DFT results

According to r²SCAN, under hydrostatic pressure, double perovskite LiBa2ReO6 in Fm-3m has a bulk modulus K under hydrostatic loading of 94 GPa.